With r2SCAN+rVV10, we obtain for hafnium diselenide (space group R-3m, No. 166) (600 K) a median phonon group velocity (heat-carrying modes, minimum-κ direction) of 1.5 km/s and a median heat-carrier lifetime in the least thermally conductive direction of 32 ps. With r²SCAN, we obtain for BaDy2O4 (barium dysprosium oxide) (space group Pnma, No. 62) (600 K) a median group velocity v_g of the heat carriers in the direction of maximum thermal conductivity of 2.0 km/s and a median lifetime of phonons carrying heat along the best-conducting direction of 3.1 ps. Calculations on BiGa2Se4 (bismuth gallium selenide) (space group P4/nnc, No. 126) (600 K) with r2SCAN+rVV10 yield a median phonon group velocity (heat-carrying modes, minimum-κ direction) of 1.2 km/s and a median heat-carrier lifetime in the least thermally conductive direction of 25 ps. Calculations on Pr2SnS5 (praseodymium tin sulfide) (space group Pbam, No. 55) (600 K) with r²SCAN yield a median phonon group velocity (heat-carrying modes, minimum-κ direction) of 1.6 km/s and a median heat-carrier lifetime in the least thermally conductive direction of 2.2 ps. Calculations on CoZrBr6 (cobalt zirconium bromide) (space group C2/c, No. 15) (300 K) with r2SCAN+U+rVV10 yield a median phonon group velocity (heat-carrying modes, minimum-κ direction) of 1.2 km/s and a median heat-carrier lifetime in the least thermally conductive direction of 16 ps. Calculations on vanadium(IV) carbonate (space group P2_1/c, No. 14) (300 K) with r2SCAN+U yield a median group velocity v_g of the heat carriers in the direction of maximum thermal conductivity of 2.9 km/s and a median lifetime of phonons carrying heat along the best-conducting direction of 3.2 ps. Calculations on SrTb2S4 (strontium terbium sulfide) (space group Pnma, No. 62) (600 K) with r²SCAN yield a median group velocity v_g of the heat carriers in the direction of maximum thermal conductivity of 1.6 km/s and a median lifetime of phonons carrying heat along the best-conducting direction of 3.6 ps. Calculations on InGaS2 (space group I4/mcm) (at 300 K) with r²SCAN yield a median group velocity v_g of the heat carriers in the direction of maximum thermal conductivity of 3.1 km/s and a median lifetime of phonons carrying heat along the best-conducting direction of 2.0 ps. With r²SCAN, we obtain for AlH3 (space group Pnnm) (at 300 K) a median phonon group velocity (heat-carrying modes, minimum-κ direction) of 3.7 km/s and a median heat-carrier lifetime in the least thermally conductive direction of 14 ps. Calculations on Pt2GaCrO8 (platinum gallium chromium oxide) (space group Cmmm, No. 65) (600 K) with r²SCAN yield a median phonon group velocity (heat-carrying modes, minimum-κ direction) of 2.5 km/s and a median heat-carrier lifetime in the least thermally conductive direction of 8.0 ps. With r²SCAN, we obtain for LaPS (space group Pnma, No. 62) (300 K) a median phonon group velocity (heat-carrying modes, minimum-κ direction) of 1.9 km/s and a median heat-carrier lifetime in the least thermally conductive direction of 19 ps. With r2SCAN+rVV10, we obtain for buckhornite (Pb2BiAuTe2S3) (300 K) a median phonon group velocity (heat-carrying modes, minimum-κ direction) of 1.3 km/s and a median heat-carrier lifetime in the least thermally conductive direction of 12 ps.